Within DFT-HSE06, CrF6Fr (C2/m, monoclinic) is found to have a maximum magnitude of the atomic-sphere moment μ(Cr) of 0.85 μB. Mn3(P2O7)2 (P-1) was studied in DFT-HSE06, where its maximum magnitude of the atomic-sphere moment μ(Mn) equals 3.74 μB. AgF5Mn (P-1, triclinic) was studied in DFT-HSE06, where its maximum magnitude of the atomic-sphere moment μ(Mn) equals 3.24 μB and its maximum magnitude of the atomic-sphere moment μ(Ag) equals 0.38 μB. Fe6LaMo6O36Sr11 (P1, triclinic) was studied in DFT-HSE06, where its maximum magnitude of the atomic-sphere moment μ(Fe) equals 3.99 μB, its maximum magnitude of the atomic-sphere moment μ(Mo) equals 0.90 μB and its maximum magnitude of the atomic-sphere moment μ(O) equals 0.26 μB. Within DFT-HSE06, Cl9Rb3W2 (P6_3/mmc, hexagonal) is found to have a maximum magnitude of the atomic-sphere moment μ(W) of 1.60 μB. AgBaF6 (P-1, triclinic) was studied in DFT-HSE06, where its maximum magnitude of the atomic-sphere moment μ(Ag) equals 0.38 μB and its maximum magnitude of the atomic-sphere moment μ(F) equals 0.23 μB. Within DFT-HSE06, NiHfF6 (R-3) is found to have a maximum magnitude of the atomic-sphere moment μ(Ni) of 1.78 μB. NbNiO4 (C2/m, monoclinic) was studied in DFT-HSE06, where its maximum magnitude of the atomic-sphere moment μ(Ni) equals 0.94 μB. Ba3Cr2MoO9 (P6_3/mmc, hexagonal) was studied in DFT-HSE06, where its maximum magnitude of the atomic-sphere moment μ(Cr) equals 2.36 μB. CoCuF5Na (P-1, triclinic) was studied in DFT-HSE06, where its maximum magnitude of the atomic-sphere moment μ(Co) equals 2.63 μB and its maximum magnitude of the atomic-sphere moment μ(Cu) equals 0.82 μB. Within DFT-HSE06, Ce3O11Th3 (Pm, monoclinic) is found to have a maximum magnitude of the atomic-sphere moment μ(Ce) of 0.88 μB. AlIr2O6 (P321, trigonal) was studied in DFT-HSE06, where its maximum magnitude of the atomic-sphere moment μ(Ir) equals 0.61 μB and its maximum magnitude of the atomic-sphere moment μ(O) equals 0.19 μB.